Simulation summary

* Cu₂GeMnS₄ in I4̄2m, tetragonal, at a temperature of 300 K: r2SCAN meta-GGA median mean free path of heat-carrying phonons 120 nm, median heat-carrier speed 2.5 km s⁻¹, median heat-carrier lifetime 44 ps
* B₃La₂Na₃O₉ in Amm2, orthorhombic: r2SCAN meta-GGA 5d-projected electron count per La site in the occupied bands 1.1, centre of gravity of the occupied La 5d states with respect to the top of the valence band -2.70 eV, 4f-projected electron count per La site in the occupied bands 0.2, centre of gravity of the occupied La 4f states with respect to the top of the valence band -1.68 eV, 2p-projected electron count per B site in the occupied bands 1.0, centre of gravity of the occupied B 2p states with respect to the top of the valence band -3.90 eV
* Ba₂YCu₃O₇ (yttrium barium copper oxide) in Pmmm, orthorhombic: r2SCAN+rVV10 density 6.52 g/cc, signed distance to the hull of all other phases (positive above) 0 meV/atom, E_coh 5.29 eV/atom, DOS at the Fermi level 0.19 per eV per atom [experimental value: density 6.3 g/cm³ (oxygen content 7-x)]
* GeSiO4 in P3121, at 300 K: r2SCAN meta-GGA median mean free path of heat-carrying phonons 43 nm, median heat-carrier speed 3.1 km s⁻¹, median heat-carrier lifetime 13 ps
* AuCu₂GaTe₄ in I4̄2m, tetragonal: r2SCAN+rVV10 shear modulus 11.0 GPa, tensile modulus 31.1 GPa, Poisson's ratio σ 0.42, density 6.99 g/cc, hydrostatic bulk modulus 61.7 GPa, Ranganathan–Ostoja-Starzewski anisotropy index 3.6
* Ca₃H₂Pb in Cmcm, orthorhombic: r2SCAN + SOC (remark: The undoped crystal's own electrons and holes change the coefficient by 10 μV/K or more up to 10¹⁸ per cm³ at 300 K, up to 10¹⁹ at 600 K and up to 10²⁰ at 900 K, and the second set's often at heavier doping and lower temperature too. Those values, of which some even have their sign reversed, hang on the gap, and on giving electrons and holes the same relaxation time. r2SCAN usually makes a gap too narrow. HSE06 gives these bands a gap of 0.26 eV) intrinsic σ/τ at 300 K 0.074 ×10¹⁸ per Ω m s, intrinsic σ/τ at 600 K 0.79 ×10¹⁸ per Ω m s, intrinsic σ/τ at 900 K 2.3 ×10¹⁸ per Ω m s
* As₃GeSc₈Te₄ in R3̄m, rhombohedral: r2SCAN meta-GGA reflectance dip wavelength 480 nm, reflectance at the dip minimum 34 %
* Co₄Mn(110) in I4/m, tetragonal, t_film = 7.7 Å: PBEsol+DMFT largest screened d-shell local moment in the paramagnetic phase 3.451 Bohr magnetons, maximum instantaneous local moment of a d shell 3.634 Bohr magnetons
* La₃N₃Ni₂Si₂ in I4/mmm, tetragonal: DFT (PBEsol) incompressibility 148 GPa
* barium zirconate–BaZrₓTi₁₋ₓO₃ (x = 0.5) heterointerface, (001) orientation, at the in-plane lattice constant of BaZrO₃: a dielectric-dependent hybrid + SOC VBO (BaZrO₃ − BaZr₀.₅Ti₀.₅O₃) -0.392 eV, calculated band gap Eg of BaZrO₃ 5.163 eV, calculated band gap Eg of BaZr₀.₅Ti₀.₅O₃ 3.887 eV
* KTiPSe5 in C2/m: r2SCAN meta-GGA band gap Eg neglecting spin-orbit coupling (r2SCAN) 1.06 eV
* GePd₂Zr in Cmcm, orthorhombic: r2SCAN meta-GGA plasma energy ħω_p 3.94 eV, vF,rms 4.04 ×10⁵ m/s, product of electrical resistivity ρ and carrier mean free path λ 13.5 ×10⁻¹⁶ Ω m², minimum plasma energy ħω_p 3.28 eV, maximum plasma frequency 4.61 eV, ρ × λ (best axis) 10.5 ×10⁻¹⁶ Ω m²